* Sr4PdIn3 (space group Pmm2, No. 25): r²SCAN small-sphere absorption in water over the 400–700 nm range 32 μm²/μm³, small-sphere absorption in water over the 700–1350 nm range 7.7 μm²/μm³
* BaAg2InGa (space group Imm2, No. 44): r²SCAN small-sphere absorption in water over the 400–700 nm range 22 μm²/μm³, small-sphere absorption in water over the 700–1350 nm range 4.7 μm²/μm³
* LaPt2Zn3 (space group C2/m, No. 12): r²SCAN small-sphere absorption in water over the 400–700 nm range 21 μm²/μm³, small-sphere absorption in water over the 700–1350 nm range 4.1 μm²/μm³
* Sc6RhAg5 (space group Cmmm): r²SCAN small-sphere absorption in water over the 400–700 nm range 26 μm²/μm³, small-sphere absorption in water over the 700–1350 nm range 9.1 μm²/μm³
* Ca2La2Zn3 (space group R-3m, No. 166): r²SCAN small-sphere absorption in water over the 400–700 nm range 27 μm²/μm³, small-sphere absorption in water over the 700–1350 nm range 6.7 μm²/μm³
* RbCuBr3 (space group I4/mmm, No. 139): r²SCAN+U+rVV10 small-sphere absorption in water over the 400–700 nm range 19 μm²/μm³, small-sphere absorption in water over the 700–1350 nm range 22 μm²/μm³
* MnNiIr6 (space group P4/mmm, No. 123): r²SCAN small-sphere absorption in water over the 400–700 nm range 7.2 μm²/μm³, small-sphere absorption in water over the 700–1350 nm range 2.5 μm²/μm³
* Cu7Ag (space group Pmmm): r²SCAN small-sphere absorption in water over the 400–700 nm range 29 μm²/μm³, small-sphere absorption in water over the 700–1350 nm range 1.1 μm²/μm³
* Ca4RhAg (space group P4/mmm, No. 123): r²SCAN small-sphere absorption in water over the 400–700 nm range 34 μm²/μm³, small-sphere absorption in water over the 700–1350 nm range 4.7 μm²/μm³
* BaMgRhGa2 (space group P4/mmm, No. 123): r²SCAN small-sphere absorption in water over the 400–700 nm range 12 μm²/μm³, small-sphere absorption in water over the 700–1350 nm range 4.6 μm²/μm³
* V6AlP (space group Pm-3, No. 200): r²SCAN small-sphere absorption in water over the 400–700 nm range 10 μm²/μm³, small-sphere absorption in water over the 700–1350 nm range 3.9 μm²/μm³
* LaPdSi3 (space group P2/m): r²SCAN small-sphere absorption in water over the 400–700 nm range 14 μm²/μm³, small-sphere absorption in water over the 700–1350 nm range 5.5 μm²/μm³
* BaMg9In2 (space group I41/amd, No. 141): r²SCAN small-sphere absorption in water over the 400–700 nm range 10 μm²/μm³, small-sphere absorption in water over the 700–1350 nm range 2.7 μm²/μm³
* Nb4MoRu (space group P4/mmm, No. 123): r²SCAN small-sphere absorption in water over the 400–700 nm range 9.6 μm²/μm³, small-sphere absorption in water over the 700–1350 nm range 3.7 μm²/μm³
* Sr3Ag3Au2 (space group Cmcm): r²SCAN small-sphere absorption in water over the 400–700 nm range 32 μm²/μm³, small-sphere absorption in water over the 700–1350 nm range 7.3 μm²/μm³
* W2MoCr (space group P4/mmm, No. 123): r²SCAN small-sphere absorption in water over the 400–700 nm range 9.3 μm²/μm³, small-sphere absorption in water over the 700–1350 nm range 3.9 μm²/μm³